We ran PBE+U on K2LiMn3F12 in C2/m and found that its unit cell volume is 558.4 Å³, its number of atoms in the cell is 36 and its volume per atom is 15.51 Å³.

When NaTlCuCl$_{6}$ in C2 is calculated with r2SCAN+U+rVV10, the unit cell volume (Z = 2) is 435.6 Å³ and the volume per atom is 24.20 Å³.

When zinc-blende CdS in F-43m is calculated with PBEsol, the volume of the conventional unit cell is 198.4 Å³, the number of atoms in the cell is 8 and the volume per atom is 24.80 Å³.

We ran r²SCAN on SrCa$_{5}$O$_{6}$ in C2/m and found that its unit cell volume (24 atoms) is 344.4 Å³ and its volume per atom is 14.35 Å³.